Calculations on Ag4GaSnSb2 in Pmm2 with OFR2 yield a volume of the conventional unit cell (8 atoms) of 165.4 Å³.
Calculations on K2CoP in Amm2 with DFT (PBEsol) yield a volume of the conventional unit cell (Z = 4) of 398.7 Å³ and a volume per atom of 24.92 Å³.
With DFT (PBEsol), we obtain for tetragonal Sc₂ZrCo₃ in P4/mmm, tetragonal a volume of the conventional unit cell (Z = 1) of 89.75 Å³.
Calculations on cubic MgHf₃N₄ in Pm3̄m, cubic with HSE06 hybrid DFT yield a volume of the conventional unit cell (8 atoms) of 90.09 Å³.
Calculations on orthorhombic MoS₃ in Ama2, orthorhombic with r2SCAN+rVV10 yield a volume of the conventional unit cell (16 atoms) of 445.6 Å³ and a volume per atom of 27.85 Å³.
Calculations on tetragonal Fr₂KYCl₆ in I4/m, tetragonal with r2SCAN0 yield a volume of the conventional unit cell (20 atoms) of 703.8 Å³.
With DFT (PBE), we obtain for orthorhombic SnC₂O₆ in C222, orthorhombic a volume of the conventional unit cell of 192.1 Å³ and a number of formula units Z of 2.
Calculations on tetragonal SrSi₂ with r2SCAN meta-GGA yield a volume of the conventional unit cell of 273.2 Å³, a number of formula units Z of 4 and a volume per atom of 22.77 Å³.
With r2SCAN meta-GGA, we obtain for orthorhombic Ge₂Si₇C in Imm2, orthorhombic a volume of the conventional unit cell of 369.5 Å³ and a number of atoms in the cell of 20.
Calculations on Sr2YTaO6 in I4/m with r2SCANh yield a volume of the conventional unit cell (20 atoms) of 281.0 Å³.
Calculations on orthorhombic Ru₃Cu₂NiAl₆ in Cmmm, orthorhombic with DFT (PBEsol) yield a volume of the conventional unit cell of 309.3 Å³ and a number of formula units Z of 2.
Calculations on rhombohedral SrS₂O₆ in R3, rhombohedral with r2SCAN+D3(BJ) yield a volume of the conventional unit cell (hexagonal axes, Z = 3) of 501.4 Å³ and a volume per atom of 18.57 Å³.
With r2SCAN meta-GGA, we obtain for tetragonal WReAl in I4mm, tetragonal a volume of the conventional unit cell (Z = 2) of 89.16 Å³.
With HSE06 hybrid DFT, we obtain for monoclinic Cu₂GeTe₃ in Cm, monoclinic a volume of the conventional unit cell of 652.3 Å³, a number of atoms in the cell of 24 and a volume per atom of 27.18 Å³.
With r2SCAN meta-GGA, we obtain for monoclinic MgHf₂S₄ in C2/m, monoclinic a volume of the conventional unit cell of 275.5 Å³, a number of formula units Z of 2 and a volume per atom of 19.68 Å³.
Calculations on cubic Ti₃Sn in Pm3̄m, cubic with HSE12s yield a volume of the conventional unit cell (Z = 1) of 71.28 Å³ and a volume per atom of 17.82 Å³.
Calculations on rhombohedral Hg₂Zn₃O₅ in R3m, rhombohedral with DFT-LDA yield a volume of the conventional unit cell (hexagonal axes, 30 atoms) of 395.7 Å³.
With vdW-DF2, we obtain for monoclinic Hg₃Zn₂Se₅ in Cm, monoclinic a volume of the conventional unit cell of 608.5 Å³ and a number of formula units Z of 2.
Calculations on monoclinic Ti₃NbAl₄ in C2/m, monoclinic with HISS yield a volume of the conventional unit cell of 257.2 Å³ and a number of atoms in the cell of 16.
With r2SCAN+U, we obtain for monoclinic BaZnFeF₇ in P2₁/c, monoclinic a volume of the conventional unit cell of 527.6 Å³ and a number of atoms in the cell of 40.
Calculations on orthorhombic Ga₃AlP₃Sb in Amm2, orthorhombic with r2SCAN meta-GGA yield a volume of the conventional unit cell of 357.1 Å³, a number of atoms in the cell of 16 and a volume per atom of 22.32 Å³.
Calculations on tetragonal Ta₅Pd₂ in I4/mmm, tetragonal with HISS yield a volume of the conventional unit cell of 238.6 Å³ and a number of atoms in the cell of 14.
With HSE06 hybrid DFT, we obtain for Al3VO6 in R3 a volume of the conventional unit cell (hexagonal axes, 30 atoms) of 266.4 Å³ and a volume per atom of 8.880 Å³.
With PET-OMat-S+D3(BJ) (machine-learned potential), we obtain for orthorhombic SbSI in Pnma, orthorhombic a volume of the conventional unit cell (Z = 4) of 346.6 Å³ and a volume per atom of 28.88 Å³.
Calculations on trigonal Rh₂CuAl₂ in P3m1, trigonal with optB88-vdW yield a volume of the conventional unit cell of 77.16 Å³ and a number of formula units Z of 1.
With DFT-LDA, we obtain for tetragonal Ba₃GeO₅ in I4/mcm, tetragonal (remark: doubtful) a volume of the conventional unit cell of 585.1 Å³ and a number of atoms in the cell of 36.
Calculations on Sr4CaO5 in C2/m with r2SCAN meta-GGA yield a volume of the conventional unit cell of 329.6 Å³ and a number of formula units Z of 2.
With r2SCAN meta-GGA, we obtain for tetragonal ZrRuPdGa in I4̄m2, tetragonal a volume of the conventional unit cell (8 atoms) of 126.6 Å³.
With r2SCAN+rVV10, we obtain for tetragonal Cs₂SeI₄ in I4/mmm, tetragonal a volume of the conventional unit cell (14 atoms) of 642.7 Å³.
With PBE+U, we obtain for orthorhombic LaVF₆ in Cmme, orthorhombic a volume of the conventional unit cell of 417.0 Å³, a number of formula units Z of 4 and a volume per atom of 13.03 Å³.
With CHGNet 0.3.0 (machine-learned potential), we obtain for ilmenite NaNbO₃ a volume of the conventional unit cell (hexagonal axes) of 406.6 Å³ and a number of atoms in the cell of 30.
Calculations on trigonal Sc₃Ni₂AuSnSb₂ in P3m1, trigonal with r2SCAN meta-GGA yield a volume of the conventional unit cell of 180.1 Å³ and a number of formula units Z of 1.